First-principles data

Calculations on C12H14CuN4O5 (C2) with r2SCAN+rVV10 shifted to the HSE06 gap yield a RI (long-wavelength limit) of 1.74, a high-frequency relative permittivity of 3.03, an index of refraction n for 589 nm light of 1.78, a long-wavelength Δn of 0.242, a birefringence (λ = 589 nm) of 0.260 and a Vd of 25.

Calculations on BaLaAgTeSe2 (Cmcm) with r2SCAN+rVV10 shifted to the HSE06 gap yield a RI (long-wavelength limit) of 2.58, a high-frequency relative permittivity of 6.63, an index of refraction n for 589 nm light of 2.83, a long-wavelength Δn of 0.068, a birefringence (λ = 589 nm) of 0.112 and a threshold energy for direct absorption of 1 per micrometer of 2.56 eV.

Calculations on Ba2PaAs3 (C2/m) with r2SCAN+rVV10 shifted to the HSE06 gap yield a RI (long-wavelength limit) of 3.34, a high-frequency relative permittivity of 11.1, an index of refraction n for 589 nm light of 3.14, a long-wavelength Δn of 0.157, a birefringence (λ = 589 nm) of 0.202 and a threshold energy for direct absorption of 1 per micrometer of 1.28 eV.

Calculations on monoclinic KRbSe5 (#8) with r2SCAN+rVV10 shifted to the HSE06 gap yield a RI (long-wavelength limit) of 2.92, a high-frequency relative permittivity of 8.51, an index of refraction n for 589 nm light of 3.88, a long-wavelength Δn of 0.551, a birefringence (λ = 589 nm) of 1.135 and a threshold energy for direct absorption of 1 per micrometer of 1.83 eV.

With r2SCAN+U shifted to the HSE06 gap, we obtain for monoclinic Li2NiO4Si (#7) a RI (long-wavelength limit) of 1.69, a high-frequency relative permittivity of 2.84, an index of refraction n for 589 nm light of 1.71, a long-wavelength Δn of 0.021, a birefringence (λ = 589 nm) of 0.024 and a Vd of 46.

With r2SCAN+U shifted to the HSE06 gap, we obtain for AgFe(SeO4)2 (C2/m) a RI (long-wavelength limit) of 1.92, a high-frequency relative permittivity of 3.68, an index of refraction n for 589 nm light of 2.01, a long-wavelength Δn of 0.076, a birefringence (λ = 589 nm) of 0.121 and a threshold energy for direct absorption of 1 per micrometer of 2.56 eV.

Calculations on tetragonal Ge7Re4 (#116) with r2SCAN shifted to the HSE06 gap yield a RI (long-wavelength limit) of 4.59, a high-frequency relative permittivity of 21.1, an index of refraction n for 589 nm light of 5.74, a long-wavelength Δn of 0.314, a birefringence (λ = 589 nm) of 0.948 and a threshold energy for direct absorption of 1 per micrometer of 1.61 eV.

Calculations on trigonal BaCrO8V2 (#164) with r2SCAN+U shifted to the HSE06 gap yield a RI (long-wavelength limit) of 2.10, a high-frequency relative permittivity of 4.41, an index of refraction n for 589 nm light of 2.22, a long-wavelength Δn of 0.056, a birefringence (λ = 589 nm) of 0.085 and a threshold energy for direct absorption of 1 per micrometer of 2.93 eV.

Calculations on trigonal GeMgSe2 (#164) with r2SCAN shifted to the HSE06 gap yield a RI (long-wavelength limit) of 3.43, a high-frequency relative permittivity of 11.7, an index of refraction n for 589 nm light of 4.17, a long-wavelength Δn of 0.135, a birefringence (λ = 589 nm) of 0.059 and a threshold energy for direct absorption of 1 per micrometer of 1.74 eV.

With r2SCAN+rVV10 shifted to the HSE06 gap, we obtain for monoclinic C4H4BrCsN2O3 (#14) a RI (long-wavelength limit) of 1.68, a high-frequency relative permittivity of 2.84, an index of refraction n for 589 nm light of 1.71, a long-wavelength Δn of 0.202, a birefringence (λ = 589 nm) of 0.217 and a Vd of 36.

Calculations on Cs2LiMoF6 (Fm-3m) with r2SCAN+U shifted to the HSE06 gap yield a RI (long-wavelength limit) of 1.63, a high-frequency relative permittivity of 2.67, an index of refraction n for 589 nm light of 1.65, a Vd of 59, a threshold energy for direct absorption of 1 per micrometer of 4.64 eV and a theoretical E_onset − Eg of 0.13 eV.

With r2SCAN+rVV10 shifted to the HSE06 gap, we obtain for triclinic C20H19N (#2) a RI (long-wavelength limit) of 1.83, a high-frequency relative permittivity of 3.36, an index of refraction n for 589 nm light of 1.90, a long-wavelength Δn of 0.385, a birefringence (λ = 589 nm) of 0.468 and a Vd of 16.